DFT results

When KBiSSe (R3m) is calculated with SCAN+rVV10, the volume of the conventional unit cell (hexagonal axes) is 340.3 Å³ and the number of atoms in the cell is 12.
We ran r2SCAN on calcium cadmium oxide (Ca4CdO5) (C2/m, no. 12) and found that its unit cell volume is 271.8 Å³, its number of atoms in the cell is 20 and its volume per atom is 13.59 Å³.
When intermetallic Zr3Ag3Hg2 (Pmm2, no. 25) is calculated with PET-MAD-S 1.6 (machine-learned potential), the unit cell volume is 161.5 Å³ and the number of atoms in the cell is 8.
We ran PBEsol on yttrium gallium nitride (YGa3N4) (Pmm2, no. 25) and found that its volume of the unit cell is 102.2 Å³ and its number of formula units Z is 1.
When PrMo2Si2C (P4/mmm, no. 123) is calculated with r2SCAN, the unit-cell volume is 97.16 Å³ and the number of formula units Z is 1.
We ran PBE on Zn2SSe (R3m) and found that its cell volume V (hexagonal axes) is 260.7 Å³ and its number of atoms in the cell is 12.
We ran r²SCAN+U on cadmium iron chloride (CdFeCl4) (P-42c, no. 112) and found that its unit cell volume is 346.7 Å³ and its number of atoms in the cell is 12.
When rubidium niobium molybdenum telluride (RbNbMo2Te3) (P21/m, no. 11) is calculated with r2SCAN, the cell volume V (14 atoms) is 412.7 Å³.